{"formula": "YbHO", "sg": "No. 216", "xc": "r²SCAN+rVV10", "magnetic moment per atom [μ_B/atom]": 0.0}
{"formula": "BiMg2O2(PO4)", "sg": "No. 62", "xc": "r2SCAN meta-GGA", "E_form [eV/atom]": -2.5}
{"formula": "Sc2BN3", "sg": "No. 164", "xc": "r2SCAN meta-GGA", "cell volume per atom [A^3/atom]": 9}
{"formula": "Hg4SiS6", "sg": "No. 9", "xc": "a calculation of effective masses (r²SCAN on HSE06's structure, without spin-orbit coupling)", "effective hole mass mh* along the direction of smallest mass [m_0]": 1.43, "hole effective mass in the heaviest direction [m_0]": 4.47, "VB1–VB2 splitting at the VBM [eV]": 0.03, "smallest vertical gap to the next band up among states near the conduction band edge [eV]": 1.36, "closest approach in energy of the top valence band to the next lower band around the VBM [eV]": 0.00, "abs(Ec↑ − Ec↓) [eV]": 0.00}